Calculated properties

Sc3SnTe2 in Immm
functional: r2SCAN+rVV10
ρ_calc: 5.57 g/cc
decomposition energy (negative if stable): 26 meV/atom
cohesive energy Ec: 4.68 eV atom⁻¹
density of states at the Fermi level: 0.39 per eV per atom

Ba2CdSnO5 in Ima2, orthorhombic
functional: DFT (r2SCAN)
ρ_calc: 6.51 g/cc
decomposition energy (negative if stable): 83 meV/atom
cohesive energy Ec: 4.74 eV atom⁻¹

a-Ge11Sb51Te38 (at.%)
functional: r2SCAN+rVV10
remark: a learned potential made the glass
volumetric mass density: 5.961 g/cc
Young's modulus (Y): 27.257 GPa
average coordination number: 2.900
average distance between bonded atoms: 2.861 angstrom
formation energy: 0.063 eV atom⁻¹

ruthenium dioxide (RuO2) in I4_1/amd, tetragonal
functional: DFT (r2SCAN)
ρ_calc: 6.15 g/cc
decomposition energy (negative if stable): 223 meV/atom
cohesive energy Ec: 4.96 eV atom⁻¹
density of states at the Fermi level: 0.25 per eV per atom
observed: RuO2 (P42/mnm): cohesive energy 5.02 eV per atom (heats of formation); RuO2 (tetragonal, P42/mnm): density 6970 kg/m³ (298 K)

K4InIBr4 in I4/m
functional: DFT (r2SCAN)
ρ_calc: 3.153 g/cc
average nearest-neighbor distance: 3.278 angstrom
unit-cell edge length a: 10.62 angstrom
unit-cell parameter c: 6.708 angstrom
average distance from Br to its 6 nearest neighbors: 3.336 angstrom
average distance from I to its 6 nearest neighbors: 3.443 angstrom

Ga2Al2GeO8 in C2/m, monoclinic
functional: DFT (r2SCAN)
ρ_calc: 4.90 g/cc
decomposition energy (negative if stable): 3 meV/atom
cohesive energy Ec: 5.51 eV atom⁻¹

URh2Ge2 in I4/mmm, tetragonal
functional: DFT (r2SCAN)
ρ_calc: 11.1 g/cc

Fe12Co2P7 in P-6, hexagonal
functional: DFT (r2SCAN)
ρ_calc: 7.30 g/cc
decomposition energy (negative if stable): 15 meV/atom
cohesive energy Ec: 4.59 eV atom⁻¹
density of states at the Fermi level: 0.44 per eV per atom

Zr72Si28 metallic glass (at.%)
functional: DFT (r2SCAN)
remark: a learned potential made the glass
volumetric mass density: 5.958 g/cc
average coordination number: 11.963
average distance between bonded atoms: 3.088 angstrom
formation energy: -0.465 eV atom⁻¹

BiRuF7 in P21/c
functional: r2SCAN+rVV10
ρ_calc: 6.40 g/cc
decomposition energy (negative if stable): 26 meV/atom
cohesive energy Ec: 3.96 eV atom⁻¹

a-(ZnO)0.876(Ga2O3)0.124
functional: r2SCAN+rVV10
remark: a learned potential made the glass
density d: 5.36 g/cc

NdMgCu4 in F-43m
functional: DFT (r2SCAN)
ρ_calc: 7.32 g/cc
decomposition energy (negative if stable): -2 meV/atom
density of states at the Fermi level: 0.43 per eV per atom

Ag2InAlSe4 in I-4
functional: DFT (r2SCAN)
ρ_calc: 5.31 g/cc
decomposition energy (negative if stable): 1 meV/atom
cohesive energy Ec: 3.37 eV atom⁻¹

LuPd3Se4 in Pm-3n, cubic
functional: DFT (r2SCAN)
ρ_calc: 7.97 g/cc
decomposition energy (negative if stable): 86 meV/atom
cohesive energy Ec: 4.16 eV atom⁻¹
density of states at the Fermi level: 0.38 per eV per atom

Y4Bi3O6F9 in Pc, monoclinic, spin polarisation off
functional: DFT (r2SCAN)
ρ_calc: 6.79 g/cc
cohesive energy Ec: 5.49 eV atom⁻¹

LaNb4O6 in P4/mmm, tetragonal
functional: DFT (r2SCAN)
ρ_calc: 7.20 g/cc
decomposition energy (negative if stable): 81 meV/atom
cohesive energy Ec: 6.89 eV atom⁻¹
density of states at the Fermi level: 0.38 per eV per atom

Ni4Ag5 in I4/mmm, tetragonal
functional: DFT (r2SCAN)
ρ_calc: 9.939 g/cc
average nearest-neighbor distance: 2.520 angstrom
unit-cell edge length a: 8.201 angstrom
unit-cell parameter c: 3.846 angstrom
average nearest-neighbor distance at the 12-coordinate Ag site: 2.778 angstrom

Y2CuSi3 in P-6m2
functional: DFT (r2SCAN)
ρ_calc: 4.82 g/cc
decomposition energy (negative if stable): 94 meV/atom
cohesive energy Ec: 5.06 eV atom⁻¹
density of states at the Fermi level: 0.42 per eV per atom

a-Si0.73Al0.27O1.01N0.57
functional: r2SCAN+rVV10
remark: a learned potential made the glass
volumetric mass density: 2.815 g/cc
Young's modulus (Y): 150.645 GPa
mean coordination of the cations: 4.025
average distance between bonded atoms: 1.714 angstrom
formation energy: -2.244 eV atom⁻¹

Y2MnBBi in Cm, monoclinic
functional: r2SCAN+rVV10
ρ_calc: 6.91 g/cc
decomposition energy (negative if stable): 100 meV/atom
cohesive energy Ec: 4.79 eV atom⁻¹
density of states at the Fermi level: 0.47 per eV per atom

In in P-3m1, no spin
functional: r2SCAN+rVV10
ρ_calc: 7.28 g/cc
cohesive energy Ec: 2.62 eV atom⁻¹
density of states at the Fermi level: 0.443 per eV per atom
observed: In (I4/mmm): cohesive energy 58 kcal/mol (298 K); In (distorted ccp, I4/mmm): density 7.31 g/cm³

a-(SnO2)0.83(Ga2O3)0.17
functional: r2SCAN+rVV10
remark: a learned potential made the glass
volumetric mass density: 6.227 g/cc
Young's modulus (Y): 127 GPa
mean coordination of the cations: 5.56
average distance between bonded atoms: 2.031 angstrom
formation energy: -1.79 eV atom⁻¹

A15 V3Ge
functional: DFT (r2SCAN)
ρ_calc: 7.051 g/cc
average nearest-neighbor distance: 2.438 angstrom
unit-cell edge length a: 4.736 angstrom
average nearest-neighbor distance at the 12-coordinate Ge site: 2.647 angstrom
observed: a = 4.769 Å (beta-W type (A15), X-ray diffraction)

a-(SnO2)0.823(WO3)0.135(Ga2O3)0.042
functional: r2SCAN+rVV10
remark: a learned potential made the glass
density d: 6.40 g/cc

NaLa4Y22N26 in P4/mmm, no spin
functional: DFT (r2SCAN)
ρ_calc: 5.53 g/cc
cohesive energy Ec: 6.19 eV atom⁻¹
density of states at the Fermi level: 0.049 per eV per atom

Ti3MoAl4 in C2
functional: DFT (r2SCAN)
ρ_calc: 4.570 g/cc
average nearest-neighbor distance: 2.674 angstrom
unit-cell edge length a: 9.319 angstrom
length of lattice vector b: 4.975 angstrom
unit-cell parameter c: 5.651 angstrom
interaxial angle β in the conventional cell: 105.4 deg

CuHg2InS4 in I-4
functional: DFT (r2SCAN)
ρ_calc: 6.25 g/cc
decomposition energy (negative if stable): 9 meV/atom
cohesive energy Ec: 2.81 eV atom⁻¹

a-Ge38Sb30Te6S26 (at.%)
functional: r2SCAN+rVV10
remark: a learned potential made the glass
volumetric mass density: 4.936 g/cc
Young's modulus (Y): 37.390 GPa
average coordination number: 3.107
average distance between bonded atoms: 2.574 angstrom
formation energy: -0.009 eV atom⁻¹

a-(HfO2)0.758(Sc2O3)0.242
functional: r2SCAN+rVV10
remark: a learned potential made the glass
volumetric mass density: 7.425 g/cc
Young's modulus (Y): 139.664 GPa
mean coordination of the cations: 6.144
average distance between bonded atoms: 2.098 angstrom
formation energy: -3.751 eV atom⁻¹

HfZrTi2Ir2 in Imm2, orthorhombic, m/n superlattice, m = 1, n = 1
functional: DFT (r2SCAN)
ρ_calc: 11.97 g/cc
average nearest-neighbor distance: 2.720 angstrom
unit-cell edge length a: 5.346 angstrom
length of lattice vector b: 5.490 angstrom
unit-cell parameter c: 7.090 angstrom
average distance from Zr to its 16 nearest neighbors: 3.134 angstrom

ZnAlNOF6 in Pnma
functional: DFT (r2SCAN)
ρ_calc: 3.23 g/cc
decomposition energy (negative if stable): -9 meV/atom
cohesive energy Ec: 4.27 eV atom⁻¹

thorium tritelluride (ThTe3) in P2_1/m, monoclinic
functional: vdW-DF-cx
ρ_calc: 7.46 g/cc
decomposition energy (negative if stable): 16 meV/atom
observed: density 7.44 g/cm³ (monoclinic, X-ray)